When La3Ti2O7 in I4/mmm is calculated with r2SCAN, the net magnetic moment μ is 0.00 μB/atom.

We ran r²SCANh on MgZn2Be2Se5 in P1 and found that its net magnetic moment μ is 0.00 μB/atom.

We ran PBEsol on ScGaAl3 in Cmmm and found that its net magnetic moment μ is 0.00 μB/atom.

When KICl in I4/mmm is calculated with r2SCAN, the net magnetic moment μ is 0.00 μB/atom.

We ran r²SCAN+U on Y3Mn2As2F7 in Imm2 and found that its net magnetic moment μ is 0.00 μB/atom.

When SrSiF6 in R-3 is calculated with r²SCAN0, the net magnetic moment μ is 0.00 μB/atom.

When La2MgFeO6 in P21/c is calculated with r²SCAN+U, the net magnetic moment μ is 0.00 μB/atom.

When Ti4Au3Cd5 in P4/mmm is calculated with r²SCAN+rVV10, the net magnetic moment μ is 0.00 μB/atom.

When Cs2LiCo(CN)6 in Fm-3m is calculated with r2SCAN, the net magnetic moment μ is 0.00 μB/atom.

When Hf2CN in R-3m is calculated with r2SCAN, the net magnetic moment μ is 0.00 μB/atom.

We ran r²SCAN+U on La2CoAlO6 in R-3 and found that its net magnetic moment μ is 0.00 μB/atom.

When SeBr2 in Pbcn is calculated with r²SCAN+D4, the net magnetic moment μ is 0.00 μB/atom.

We ran r2SCAN on CsPO3 in P21 and found that its net magnetic moment μ is 0.00 μB/atom.

When HCl in P213 is calculated with r²SCAN+rVV10, the net magnetic moment μ is 0.00 μB/atom.

When Tl2TaWO6 in Imma is calculated with r²SCAN+U, the net magnetic moment μ is 0.06 μB/atom.

When Li7Si2O6(AsO4) in Cm is calculated with r2SCAN, the net magnetic moment μ is 0.00 μB/atom.